Computed values

At the r2SCAN level, Pb₂HgS₂Te (space group Cm) shows a conventional cell volume of 360.3 Å³ and a number of atoms in the cell of 12.
At the HSEsol level, CsErCdTe₃ (space group Cmcm) shows a conventional cell volume (Z = 4) of 869.3 Å³.
At the PBE level, β′-NbRu shows a conventional cell volume of 32.12 Å³ and a number of formula units Z of 1.
At the r2SCAN level, TlPb₂Nb₃O₁₀ (space group Pmc2₁) shows a conventional cell volume (Z = 2) of 480.3 Å³.
At the PBEsol+D3 level, CdI2-type MgI₂ shows a conventional cell volume of 99.54 Å³ and a number of formula units Z of 1.
According to PBEsol, LuAu₄ (space group C2/m) has a conventional cell volume (Z = 2) of 180.1 Å³.
At the PBEsol level, Li₂SrTaNbSe₇ (space group Cmmm) shows a conventional cell volume of 1075 Å³ and a number of atoms in the cell of 48.
According to r2SCAN, RuNiSi₄ (space group R-3m) has a conventional cell volume (hexagonal axes, Z = 3) of 250.2 Å³.
According to PBE, scheelite-type HfSiO₄ (space group I4₁/a) has a conventional cell volume of 237.0 Å³, a number of atoms in the cell of 24 and a volume per atom of 9.875 Å³.
At the SevenNet-l3i5+D3(BJ) (machine-learned potential) level, ordered Ba₀.₅Ca₀.₅Ge₂O₅ (space group P1) shows a conventional cell volume of 196.8 Å³ and a number of atoms in the cell of 16.
At the LDA level, PbTe₂ (space group I4/mcm) shows a conventional cell volume (12 atoms) of 377.0 Å³.
According to PET-OMat-S+D3(BJ) (machine-learned potential), β-Ge₃N₄ (space group P6₃/m) has a conventional cell volume of 174.9 Å³ and a number of atoms in the cell of 14.
At the CHGNet 0.3.0 (machine-learned potential) level, Ti₃C₂Si (space group P6₃/mmc) shows a conventional cell volume (12 atoms) of 144.4 Å³ and a volume per atom of 12.03 Å³.
At the PBEsol level, MgCd₂Al (space group Cmcm) shows a conventional cell volume (16 atoms) of 320.3 Å³ and a volume per atom of 20.02 Å³.
At the PET-OMAD-S (machine-learned potential) level, TiHf₂NbSi₄ (space group Pmmm) shows a conventional cell volume (8 atoms) of 128.4 Å³ and a volume per atom of 16.05 Å³.
According to WC, Cs₂LiBiBr₆ (space group Fm-3m) has a conventional cell volume (40 atoms) of 1377 Å³.